[HSE06 hybrid DFT] a-Ge20As30Se50, electrons trapped by the film itself (remark: this method missed its lab check; a learned potential made the glass): SD of vertical charge transition level from E_VBM across defect sites (q: -1 → 0) = 0.15 eV
[HSE06 hybrid DFT] a-Ge33.33O66.67, oxygen self-interstitial (remark: this method missed its lab check; a learned potential made the glass): SD of vertical charge transition level from E_VBM across defect sites (q: +1 → 0) = 0.80 eV, SD of vertical charge transition level from E_VBM across defect sites (q: -1 → 0) = 0.28 eV, SD of vertical charge transition level from E_VBM across defect sites (q: -2 → -1) = 0.23 eV